Calculated properties

Within DFT (r2SCAN), CoFe5Rh2 (space group I4/mmm) is found to have a mean Bader charge (Fe) of 0.32 e, a mean Bader charge (Co) of -0.22 e and a mean Bader charge (Rh) of -0.70 e.
PdS2V (space group R-3m) was studied in DFT (r2SCAN), where its mean Bader charge (Pd) equals 0.16 e, its mean Bader charge (V) equals 1.48 e and its mean Bader charge (S) equals -0.82 e.
ordered Rb0.5K0.5InBr2 (space group P2/m) was studied in r2SCAN+rVV10, where its mean Bader charge (Rb) equals 0.83 e, its mean Bader charge (K) equals 0.84 e, its mean Bader charge (In) equals 0.72 e and its mean Bader charge (Br) equals -0.78 e.
Au4CuZn4 (space group I4/mmm) was studied in DFT (r2SCAN), where its mean Bader charge (Cu) equals 0.12 e, its mean Bader charge (Au) equals -0.52 e and its mean Bader charge (Zn) equals 0.49 e.